Simulation summary

| compound | symmetry | functional | result |
|---|---|---|---|
| ZnSiPSb | I212121 | DFT-LDA | unit cell volume (16 atoms) 353.4 Å³; volume per atom 22.08 Å³ |
| CuGe₂As₃ | Imm2, no. 44 | r2SCAN+SOC | conventional cell volume (12 atoms) 264.1 Å³ |
| Sr₂CuO₃ | Immm, no. 71 | r2SCAN+U | unit cell volume 174.0 Å³; number of formula units Z 2; volume per atom 14.50 Å³ |
| BaCa(CO₃)₂ | P2₁/m, no. 11 | GGA-PBE | unit-cell volume (20 atoms) 277.2 Å³ |
| LaAgMg₅ | P4/mmm, no. 123 | GGA-PBEsol | volume of the unit cell 174.3 Å³; number of atoms in the cell 7 |
| InAl2NAs2 | Imm2 | HSE | conventional cell volume (Z = 2) 235.6 Å³ |
| BiU₂ON | I-4m2, no. 119 | r²SCAN | unit-cell volume 198.0 Å³; number of formula units Z 2 |
| Ba₂CaMgN₈ | C2, no. 5 | GGA-PBEsol | volume of the unit cell 371.1 Å³; number of formula units Z 2 |
| Cu2Mn3O8 | C2/m | r2SCAN+U | volume of the conventional unit cell 262.1 Å³; number of formula units Z 2; volume per atom 10.08 Å³ |
| Si₂CGe | P3m1, no. 156 | GGA-PBE | unit cell volume 64.57 Å³; number of atoms in the cell 4; volume per atom 16.14 Å³ |
| Sr2CuAsS | P63/mmc | HSE | conventional cell volume (Z = 2) 245.3 Å³; volume per atom 24.53 Å³ |
| SrCaIr2Fe2Ge4 | C222 | r²SCAN | cell volume V (20 atoms) 364.3 Å³ |
| BaB₂ZrO₆ | R-3, no. 148 | r²SCAN | unit cell volume (hexagonal axes, 30 atoms) 394.4 Å³ |
| LaBi₂I₅ | P2₁/m, no. 11 | r2SCAN+rVV10 | cell volume 650.1 Å³; number of atoms in the cell 16 |
| CoScCrO4 | P4122 | r²SCAN | unit cell volume 307.4 Å³; number of formula units Z 4; volume per atom 10.98 Å³ |
| CrSBr | Pmmn, no. 59 | rVV10 | cell volume 135.1 Å³; number of atoms in the cell 6; volume per atom 22.52 Å³ |